ReFe (#12) by GGA-PBEsol -> volume of the conventional unit cell 98.50 Å³, number of atoms in the cell 8
Ag$_{2}$CdGeTe$_{2}$S$_{2}$ (#5) by r²SCAN -> volume of the conventional unit cell (16 atoms) 438.5 Å³
LiSi2P3 (Imm2) by HSE -> volume of the conventional unit cell (12 atoms) 226.4 Å³
Pb2S3 (C2/m) by rev-vdW-DF2 -> volume of the conventional unit cell (10 atoms) 272.2 Å³